Calculated properties

We ran optB88-vdW on ZrV4W (No. 216) and found that its cell volume (Z = 4) is 365.1 Å³ and its volume per atom is 15.21 Å³.
We ran r2SCAN meta-GGA on SrYAgSe3 (No. 63) and found that its cell volume is 619.3 Å³ and its number of atoms in the cell is 24.
We ran PET-MAD-S 1.6 (machine-learned potential) on Ga4N3Sb (No. 156) and found that its cell volume (Z = 1) is 122.1 Å³.
When SrGaGeH (No. 156) is calculated with DFT (PBE), the cell volume is 80.14 Å³ and the number of atoms in the cell is 4.
We ran MACE-MPA-0 (machine-learned potential) on Ba4SrO5 (No. 87) and found that its cell volume is 419.8 Å³ and its number of formula units Z is 2.
When MgZnSiO4 (No. 74) is calculated with r2SCAN meta-GGA, the cell volume is 266.3 Å³ and the number of formula units Z is 4.
We ran HSE06 hybrid DFT on YB (No. 63) and found that its cell volume is 146.9 Å³ and its number of formula units Z is 4.
We ran HSE06 hybrid DFT on Cs2CdF4 (No. 139) and found that its cell volume (14 atoms) is 302.8 Å³.
When ZnInAlSe4 (No. 82) is calculated with r²SCAN+rVV10, the cell volume is 352.7 Å³ and the number of atoms in the cell is 14.
We ran MACE-MPA-0 (machine-learned potential) on SnSi6Ge5 (P1) and found that its cell volume (12 atoms) is 247.2 Å³.
We ran r2SCAN meta-GGA on RuIr3O8 (No. 71) and found that its cell volume (24 atoms) is 253.7 Å³ and its volume per atom is 10.57 Å³.
When TlCuTiSe3 (Cmcm) is calculated with HSE06 hybrid DFT, the cell volume (24 atoms) is 543.8 Å³.